First-principles data

With r2SCAN+rVV10, we obtain for tetragonal Tl2PtCl4 (P4/mmm) a formation energy of -0.97 eV atom⁻¹.
With WC, we obtain for cubic AgZnN (F-43m) a formation energy of 0.76 eV atom⁻¹.
Calculations on Hf9Os7Hg2Bi2 (P4mm) with r2SCAN+rVV10 yield a formation energy of -0.55 eV atom⁻¹.
Calculations on BaRuH8 (I-4m2) with r²SCAN yield a formation energy of -0.33 eV atom⁻¹.
Calculations on orthorhombic WHf3Se8 (Pmm2) with PBE+D3(BJ) yield a formation energy of -0.95 eV atom⁻¹.
With r²SCAN, we obtain for tetragonal Mg3PdPt2 (P4/mmm) a formation energy of -0.85 eV atom⁻¹.
With r2SCAN+rVV10, we obtain for tetragonal RbCuFeS2 (I-4m2) a formation energy of -0.80 eV atom⁻¹.
With r²SCAN, we obtain for LaYO3 (P-6m2) (remark: doubtful: it includes the strain energy of another functional's geometry) a formation energy of -3.51 eV atom⁻¹.
With r2SCAN+rVV10, we obtain for trigonal Cs2Mg(TeO3)2 (P-3m1) a formation energy of -1.73 eV atom⁻¹.
With r²SCAN, we obtain for hexagonal ThCoP (P63/mmc) (ISPIN = 1) a formation energy of -1.11 eV atom⁻¹.
Calculations on ReB2-type RuB2 with r²SCAN yield a formation energy of -0.29 eV atom⁻¹.
With PBE, we obtain for hexagonal SrNi2Be3Al6 (P6/mmm) a formation energy of -0.30 eV atom⁻¹.
With r2SCAN+rVV10, we obtain for AgInTe (Pnma) a formation energy of -0.13 eV atom⁻¹.
Calculations on orthorhombic YbCu (Cmcm) with r²SCAN yield a formation energy of -0.22 eV atom⁻¹.
Calculations on cubic RbNaSe (F-43m) with r²SCAN yield a formation energy of -1.15 eV atom⁻¹.
With r²SCAN, we obtain for cubic B3AsS6 (Pa-3) a formation energy of -0.45 eV atom⁻¹.
With r²SCAN, we obtain for trigonal LiLaCu2P2 (P-3m1) a formation energy of -0.92 eV atom⁻¹.
With r²SCAN, we obtain for LaTiSbO6 (P312) a formation energy of -2.84 eV atom⁻¹.
With r2SCAN+rVV10, we obtain for orthorhombic Ra2CdAs2 (Ibam) a formation energy of -1.02 eV atom⁻¹.
With r²SCAN, we obtain for hexagonal Rh6TlAs4 (P-6m2) a formation energy of -0.42 eV atom⁻¹.
Calculations on trigonal TiW3Al2C2 (P3m1) with PET-OMat-S (machine-learned potential) yield a formation energy of -0.26 eV atom⁻¹.
With LAK, we obtain for cubic NbMo (Pm-3m) a formation energy of -0.10 eV atom⁻¹.
Calculations on LuTaW4 (F-43m) with r²SCAN yield a formation energy of 0.03 eV atom⁻¹.
Calculations on orthorhombic PbHfO3 (Imma) (ISPIN = 1) with r²SCAN yield a formation energy of -2.75 eV atom⁻¹.
Calculations on (PF3)(NH3) (Cm) with r2SCAN+D4 yield a formation energy of -1.42 eV atom⁻¹.
Calculations on orthorhombic Cs3CuPdS4 (Cmc21) (ISPIN = 1) with r²SCAN yield a formation energy of -0.92 eV atom⁻¹.
With r²SCAN, we obtain for hexagonal BaCaPb (P-62m) a formation energy of -0.74 eV atom⁻¹.
Calculations on RbCdSb (P63/mmc) with HSEsol yield a formation energy of -0.45 eV atom⁻¹.
With r2SCAN+rVV10, we obtain for cubic Cs2KScBr6 (Fm-3m) a formation energy of -2.04 eV atom⁻¹.
Calculations on Cr2SiO5 (I41/amd) with r²SCAN yield a formation energy of -2.65 eV atom⁻¹.
With r²SCAN, we obtain for MgRhH (I4/mmm) a formation energy of -0.47 eV atom⁻¹.
Calculations on AcAuAl2 (Cmcm) with r²SCAN yield a formation energy of -0.62 eV atom⁻¹.